According to r2SCAN meta-GGA, SnInPt5 (No. 123) has a spectral position of the reflectivity minimum of 630 nm and a dip reflectivity R_dip of 60 %.

At the r2SCAN meta-GGA level, ZnIr5Sc4 (No. 123) shows a spectral position of the reflectivity minimum of 400 nm and a dip reflectivity R_dip of 34 %.

According to r2SCAN meta-GGA, Sc4GaAlN2 (P-6m2) has a spectral position of the reflectivity minimum of 630 nm and a dip reflectivity R_dip of 45 %.

At the r2SCAN meta-GGA level, InCd3Ba2 (No. 8) shows a spectral position of the reflectivity minimum of 500 nm and a dip reflectivity R_dip of 47 %.

According to r2SCAN meta-GGA, BaIr4In6 (I-42m) has a spectral position of the reflectivity minimum of 470 nm and a dip reflectivity R_dip of 38 %.

At the r2SCAN meta-GGA level, Al4IrRh2La (No. 166) shows a spectral position of the reflectivity minimum of 610 nm and a dip reflectivity R_dip of 43 %.

According to r2SCAN+rVV10, anti-CdCl2-type yttrium hypocarbide has a spectral position of the reflectivity minimum of 480 nm and a dip reflectivity R_dip of 27 %.

According to r2SCAN meta-GGA, PdNi4W (No. 216) has a spectral position of the reflectivity minimum of 660 nm and a dip reflectivity R_dip of 62 %.

According to r2SCAN meta-GGA, Hf2InN (P63/mmc) has a spectral position of the reflectivity minimum of 610 nm and a dip reflectivity R_dip of 50 %.

According to r2SCAN+rVV10, La4P2SeCl (No. 10) has a spectral position of the reflectivity minimum of 610 nm and a dip reflectivity R_dip of 7 %.

According to r2SCAN meta-GGA, AuCuHf (No. 107) has a spectral position of the reflectivity minimum of 650 nm and a dip reflectivity R_dip of 47 %.

According to r2SCAN meta-GGA, HfCu6Ga6 (Immm) has a spectral position of the reflectivity minimum of 480 nm and a dip reflectivity R_dip of 55 %.

At the r2SCAN meta-GGA level, Pb2In3RhLa3 (No. 189) shows a spectral position of the reflectivity minimum of 560 nm and a dip reflectivity R_dip of 48 %.

At the r2SCAN meta-GGA level, IrMn2Si (No. 216) shows a spectral position of the reflectivity minimum of 630 nm and a dip reflectivity R_dip of 46 %.

At the r2SCAN meta-GGA level, La2Ag4InAl3 (P-4m2) shows a spectral position of the reflectivity minimum of 410 nm and a dip reflectivity R_dip of 37 %.

According to r2SCAN meta-GGA, ZnAg2Ba3 (No. 123) has a spectral position of the reflectivity minimum of 610 nm and a dip reflectivity R_dip of 29 %.